Calculated properties

1. La₂Mg₄NiAg (#38): r2SCAN meta-GGA volume of the unit cell 382.4 Å³, number of formula units Z 2
2. Ba16HfOsW6O40 (P1): r2SCAN meta-GGA volume of the unit cell (64 atoms) 992.6 Å³
3. AuAg₂In (#22): HSE06 hybrid DFT volume of the unit cell 297.0 Å³, number of atoms in the cell 16
4. SiSn (I-4m2): DFT (PBEsol) volume of the unit cell 84.17 Å³, number of formula units Z 2, volume per atom 21.04 Å³
5. CsRb₃S₂ (#115): SevenNet-l3i5 (machine-learned potential) volume of the unit cell 253.1 Å³, number of formula units Z 1, volume per atom 42.18 Å³
6. Hg₇SnAs₄I₆ (#198): r2SCAN+rVV10 volume of the unit cell 2292 Å³, number of formula units Z 4
7. magnesium thiogallate (#166): HSE06+D3 volume of the unit cell (hexagonal axes, Z = 3) 419.6 Å³
8. Sc₁₀C₃O₈ (#166): r2SCAN meta-GGA volume of the unit cell (hexagonal axes) 734.0 Å³, number of formula units Z 3
9. Sr3SiO (Imma): MACE-MPA-0+D3(BJ) (machine-learned potential) volume of the unit cell (Z = 4) 495.0 Å³
10. ThNiSi₃ (#65): r2SCAN meta-GGA volume of the unit cell 347.4 Å³, number of atoms in the cell 20
11. Na₃MgSbTe (#129): r2SCAN+rVV10 volume of the unit cell (Z = 2) 356.3 Å³, volume per atom 29.69 Å³
12. InAl₂P₂As (#44): PET-OMAD-S (machine-learned potential) volume of the unit cell 273.4 Å³, number of atoms in the cell 12
13. In₃NP₂ (#21): HSE06 hybrid DFT volume of the unit cell (24 atoms) 522.6 Å³, volume per atom 21.77 Å³
14. M'-yttrium tantalate (#13): SevenNet-l3i5 (machine-learned potential) volume of the unit cell 152.3 Å³, number of atoms in the cell 12
15. ThNbC₂ (#166): r2SCAN meta-GGA volume of the unit cell (hexagonal axes) 174.6 Å³, number of atoms in the cell 12, volume per atom 14.55 Å³
16. Y₆WO₁₂ (#148): PET-MAD-S 1.6 (machine-learned potential) volume of the unit cell (hexagonal axes) 769.8 Å³, number of formula units Z 3, volume per atom 13.50 Å³
17. ScHf2Sn (Cmcm): r2SCAN meta-GGA volume of the unit cell (16 atoms) 372.5 Å³
18. CdSnAsSb (#9): DFT (PBEsol) volume of the unit cell 495.3 Å³, number of formula units Z 4
19. HgIn₃ (#221): DFT (PBEsol) volume of the unit cell (4 atoms) 98.88 Å³
20. Rb₂LiNiF₆ (#139): r2SCAN+U volume of the unit cell 270.8 Å³, number of atoms in the cell 20
21. Ti4Ta2O13 (Ima2): r2SCANh volume of the unit cell 739.5 Å³, number of atoms in the cell 76
22. sodium lanthanum titanate (#121): DFT (PBEsol) volume of the unit cell 228.5 Å³, number of atoms in the cell 20
23. C12H20CuN10O6 (P-1): r2SCAN+rVV10 volume of the unit cell 424.8 Å³, number of atoms in the cell 49, volume per atom 8.670 Å³
24. La₁₅YCu₁₆O₄₈ (#8): r2SCAN+U volume of the unit cell 1845 Å³, number of atoms in the cell 160, volume per atom 11.53 Å³